* Ta₂Rh₃Zn intermetallic (P-3m1, trigonal): r2SCAN meta-GGA real part of the relative permittivity at 633 nm 3.7, imaginary dielectric function ε_2(633 nm) 19
* LaMg₂Au₂Zn₂ intermetallic (R-3m, rhombohedral): r2SCAN meta-GGA electronic DOS at the Fermi energy 0.66 per eV per atom